Computed values

Compound	Symmetry	System	Functional	Remark	Electron effective mass [m_e]	lab value
CdO6Pb2Zn3	C2, monoclinic	-	r²SCAN+D3(BJ)	-	0.89	-
Sm3Au3Sb4	I-43d	-	r²SCAN+rVV10	-	0.28	-
BaMg2O8P2	P-3, trigonal	(0001)-plane biaxial strain: -3%, cell clamped out of plane	DFT-r2SCAN	-	0.54	-
Au2ZnSiS2Te2	C2	-	TM	doubtful: the cell isn't fully relaxed	0.30	-
GaMgSScSe2Te	P1, triclinic	-	SG4	-	0.62	-
As4BeSi2Zn	P1, triclinic	-	DFT-PBEsol	doubtful	0.35	-
Al3PO7	R3m	-	DFT (LDA)	-	0.45	-
Br2Cl6Pb3V	C2/m, monoclinic	-	r²SCAN+U+rVV10	-	1.10	-
Ba2CdS3	Pnma, orthorhombic	-	DFT-HSE06	-	0.43	-
Cs2PdS2	Cmc2_1, orthorhombic	-	DFT-PBEsol	-	0.95	-
C14H4N4F6	P-1, triclinic	-	r²SCAN+rVV10	-	7.10	-
KNaTlF5	C2/c	-	DFT-r2SCAN	-	0.86	-
BrI5Ti2	Cm, monoclinic	-	DFT-HSE06	-	1.63	-
Bi2CaLi2Sr	P-3m1, trigonal	-	r²SCAN+rVV10	-	0.39	-
Er2N7P3	P-42_1m, tetragonal	-	DFT-r2SCAN	-	0.67	-
AlMgSeTe3Tl	P1, triclinic	-	TM	-	0.33	-
Fe3O14Ra3Si2Ta	P321, trigonal	-	r²SCAN+U	-	13.00	-
Cs3TaTe4	I-43m, cubic	-	r²SCAN+rVV10	-	0.91	-
AgBr3KNa	P2_1/m, monoclinic	-	r²SCAN+rVV10	-	0.53	-
C6H6IP	P21/m	at 2 GPa	rVV10	-	1.03	-
CdMg3S3Se	R3m, rhombohedral	-	r²SCAN+rVV10	-	0.24	-
KO6TeV	P-31c, trigonal	-	DFT-r2SCAN	-	1.20	-
Li2MoS4	I-42m, tetragonal	-	optPBE-vdW	-	0.87	-
ZnO (zinc oxide)	P3m1, trigonal	-	DFT-PBEsol	-	0.12	ZnO (phase not stated): electron mass = 0.24 m_e (single crystal, bare mass, magnetic field perpendicular to c, cyclotron resonance)